Calculations on CaCuO$_2$ in Cmcm with DFT-HSE06 (remark: without spin-orbit coupling) yield an assured density-of-states mass of the holes in HSE06 of 3.08 mₑ.